Computed values

| formula | symmetry | theory | result |
|---|---|---|---|
| Mo2Pb3Sb | Fmm2, orthorhombic | DFT (LDA) | cell volume per atom 21.6 A^3/atom |
| Rb2BeO2 | I4/mmm | DFT (PBEsol) | lowest zone-centre optic mode frequency (negative when imaginary) 58.56 cm^-1; mean clamped-ion dielectric constant 2.715; long-wavelength index of refraction (isotropic average) 1.648; extraordinary minus ordinary refractive index 0.023 |